Computed values

r2SCAN meta-GGA predicts that Rb<sub>3</sub>Pd<sub>4</sub>F<sub>12</sub> in R-3m, No. 166 has a total spin moment per formula unit of 0.51 μB.
r2SCAN+U gives Ti3WO8 in P2/m a total spin moment per formula unit of 0.00 μB.
AM05 predicts that Fe<sub>3</sub>Sn in P6<sub>3</sub>/mmc, No. 194 has a total spin moment per formula unit of 6.60 μB.
r2SCAN meta-GGA predicts that Ca<sub>4</sub>Fe<sub>6</sub>ReO<sub>16</sub> in Fmm2, No. 42 (remark: another spin order may be lower) has a total spin moment per formula unit of 1.00 μB.